DFT results

With DFT (r2SCAN), we obtain for In8C (space group Fm-3m) a net magnetic moment of 0.00 μB per formula unit.

Calculations on Ba2CeNbO6 (space group C2/m) with r²SCAN+U (remark: the magnetic order is undecided) yield a net magnetic moment of 1.0 μB per formula unit.

With r²SCAN+rVV10, we obtain for Na2NiTeO6 (space group R-3) a net magnetic moment of 0.00 μB per formula unit.

Calculations on NaPaO3 (space group R-3) with DFT (r2SCAN) yield a net magnetic moment of 0.00 μB per formula unit.